{"compound": "Ba2Pt2Au", "space_group": "Immm", "method": "DFT-r2SCAN", "unit cell volume (Z = 2) [Å³]": 261.6}
{"compound": "monoclinic zirconium platinum nickel silicide ZrPtNi2Si4", "space_group": "Pm", "method": "DFT-PBEsol", "unit cell volume (Z = 1) [Å³]": 115.1}